Simulation summary

| formula | symmetry | theory | result |
|---|---|---|---|
| Hf2Zr2Pt3Au | I4mm | r2SCAN+SOC | unit cell volume 304.1 Å³; number of formula units Z 2; volume per atom 19.01 Å³ |
| Ba2HfKO7Ta | P4/mmm | r2SCAN meta-GGA | unit cell volume 367.4 Å³; number of atoms in the cell 24 |
| helvine (Be3Mn4O12SSi3) | - | r2SCAN+D4 | unit cell volume 558.4 Å³; number of formula units Z 2 |
| C3GeSi2 | Cm | PET-OMat-S (machine-learned potential) | unit cell volume 137.7 Å³; number of atoms in the cell 12; volume per atom 11.48 Å³ |
| K4BeP2 | R-3m | DFT-LDA | unit cell volume (hexagonal axes, Z = 3) 619.5 Å³; volume per atom 29.50 Å³ |
| silver zinc gallium sulfide (AgZn2GaS4) | I-4 | r2SCAN+rVV10 | unit cell volume 323.8 Å³; number of formula units Z 2; volume per atom 20.24 Å³ |
| CsGe | P-43n | r2SCAN meta-GGA | unit cell volume 2608 Å³; number of atoms in the cell 64; volume per atom 40.75 Å³ |
| VRhP | P-62m | r2SCAN meta-GGA | unit cell volume 119.4 Å³; number of formula units Z 3; volume per atom 13.27 Å³ |
| scandium lead selenide (ScPbSe2) | P4/mmm | DFT (PBE) | unit cell volume 102.0 Å³; number of formula units Z 1 |
| 1T-HfSe2 | - | PET-MAD-S 1.6+D3(BJ) (machine-learned potential) | unit cell volume (3 atoms) 75.42 Å³; volume per atom 25.14 Å³ |
| Bi2Ge3Se6 | R-3m | optB86b-vdW | unit cell volume (hexagonal axes) 836.2 Å³; number of atoms in the cell 33 |
| EuPd2Si2 | I4/mmm | RPBE | unit cell volume 184.7 Å³; number of atoms in the cell 10 |
| barium lanthanum lithium oxide (Ba2LaLi3O7) | Pmmm | PET-OMat-S (machine-learned potential) | unit cell volume 185.6 Å³; number of formula units Z 1; volume per atom 14.28 Å³ |
| cubic Laves phase Co2Sc | - | DFT (PBEsol) | unit cell volume (24 atoms) 311.1 Å³ |
| potassium cadmium antimonide (KCdSb) | P6_3mc | DFT-LDA | unit cell volume 219.6 Å³; number of formula units Z 2; volume per atom 36.60 Å³ |
| K2CrI4F | P4/mmm | r2SCAN+U | unit cell volume 282.6 Å³; number of atoms in the cell 8; volume per atom 35.33 Å³ |
| iridium silicide (Ir3Si) | I4/mcm | r2SCAN meta-GGA | unit cell volume 219.4 Å³; number of atoms in the cell 16 |
| AlGa4P4Sb | Cm | DFT (PBE) | unit cell volume 448.3 Å³; number of formula units Z 2 |
| intermetallic V8Ir | I4/mmm | DFT (PBEsol) | unit cell volume 233.3 Å³; number of atoms in the cell 18 |
| calcium bismuth iridium oxide (CaBi2IrO8) | Cmmm | r2SCAN meta-GGA | unit cell volume (Z = 2) 328.1 Å³; volume per atom 13.67 Å³ |
| scandium hafnium nitride (Sc3Hf2N4) | R-3m | r2SCAN+SOC | unit cell volume (hexagonal axes) 348.4 Å³; number of atoms in the cell 27 |
| gadolinium yttrium vanadium oxide (GdYV2O8) | I-4m2 | r2SCAN+U | unit cell volume 324.7 Å³; number of atoms in the cell 24 |
| Ti2Cr2Al7Ga5 | I-42m | MACE-MPA-0 (machine-learned potential) | unit cell volume 478.4 Å³; number of formula units Z 2; volume per atom 14.95 Å³ |
| intermetallic TiIrAgAl6 | P4mm | MS-PBEl | unit cell volume (9 atoms) 165.8 Å³; volume per atom 18.43 Å³ |